Computed values

Compound  Symmetry  System  Functional  Remark  Formation energy for EF in the middle of the band gap [eV]
CuAu-ordered GaAlN2  P-4m2, tetragonal  N-on-Al antisite defect, in the growth regime where the defect forms most readily  r2SCAN with HSE06 band edges  -  9.12
In2SnO5  Cmcm  O vacancy, site 8f at 0 0.05 0.12, in the growth that favours it most  r2SCAN with HSE06 band edges  -  -0.73
C7H6Cl2N4  P21/c, monoclinic  S-for-Cl substitution, 4e (0.39, 0.1, 0.78), μi from equilibrium with the host's decomposition phases  r2SCAN+rVV10 with HSE06 band edges  -  1.75
Ti2Ni2AlBi  I-42d  Te on Bi's site, in the growth that favours it most  r2SCAN with HSE06 band edges  -  0.17
GaSe2  P1, triclinic  Se-site vacancy, lattice site 1a (0.5 0.89 0.24), growth environment most favourable for its incorporation  r2SCAN+rVV10 with HSE06 band edges  From another starting structure this defect rearranged the whole cell, so a lower form exists, its energies are upper limits, and its levels may be wrong  0.85
Sr3Ga4O9  P-1, triclinic  Li-for-Sr substitution, Wyckoff 2i, x = 0.06, y = 0.05, z = 0.19, growth conditions giving the defect its lowest formation energy  r2SCAN with HSE06 band edges  -  1.87
Mg3SeS2  Immm  S on Se's site, in the growth that favours it most  r2SCAN with HSE06 band edges  -  -0.02
α-silver aluminum oxide  -  Mg-for-Al substitution, in equilibrium with the host's decomposition products  r2SCAN with HSE06 band edges  -  0.58
Ba2YAlSe5  P-1, triclinic  Y-site vacancy, in the growth regime where the defect forms most readily  r2SCAN+rVV10 with HSE06 band edges  -  1.67
C8H12Br2O4  P21/c, monoclinic  H-site vacancy, 4e (0.31, 0.06, 0.48), μi from equilibrium with the host's decomposition phases  r2SCAN+rVV10 with HSE06 band edges  -  1.53
InAlAs2  R3m, rhombohedral  As-site vacancy, lattice site 3a (0 0 0.62), growth environment most favourable for its incorporation  r2SCAN+rVV10 with HSE06 band edges  -  1.83
Zn3BeTe4  P-43m  Zn on Te's site, in the growth that favours it most  r2SCAN+rVV10 with HSE06 band edges  -  3.03
Cu2MgGeTe4  I-42m, tetragonal  Mg-site vacancy, in the growth regime where the defect forms most readily  r2SCAN+rVV10 with HSE06 band edges  further charges may be stable  0.68
PtIn6Ge2O9  Fm-3m  Pt on Ge's site, in the growth that favours it most  r2SCAN with HSE06 band edges  -  6.41
RhF3  R-3c  interstitial Cu, in the growth that favours it most  r2SCAN with HSE06 band edges  -  2.41
Cu2HgGeSeS3  Cm  S on Se's site, in the growth that favours it most  r2SCAN with HSE06 band edges  -  -0.08